Simulation summary

With PET-OMat-S (machine-learned potential), we obtain for Ge$_3$Mn$_4$Si [R3] a unit cell volume (hexagonal axes) of 316.1 Å³, a number of formula units Z of 3 and a volume per atom of 13.17 Å³.
Calculations on AlAu$_3$ [P6$_3$/mmc] with SevenNet-0 (machine-learned potential) yield a unit cell volume (Z = 2) of 138.6 Å³.